DFT results

r2SCAN predicts that Ba2AuAs (P21/m, #11) has a cell volume per atom of 34.0 Å^3/atom.
VASP (PBEsol) gives MoS2–20% WS2 solid solution with 10^17.5 cm⁻³ Ta doping, grown at 1025 °C (anion share 0.7) a log₁₀ of the valence-band hole concentration in cm⁻³ of 17.24 and a dopant chemical potential relative to saturation of -1.57 eV.
r2SCAN predicts that Cu2MoRu (P4/mmm, #123) (on the lattice of Ti2MoRu) has a basal-plane resistivity scaling figure of merit (ρ_0λ) of 6.459 10⁻¹⁶ Ω m² and an out-of-plane (c-axis) ρλ product of 11.63 10⁻¹⁶ Ω m².
PBEsol gives AlB2N2P (P3m1, #156) (+1.5% biaxial strain in the (0001) plane, other dimensions held) a strain energy per atom of 6.068 meV atom⁻¹ and a mean in-plane normal stress in the tension-positive convention of 6.625 GPa.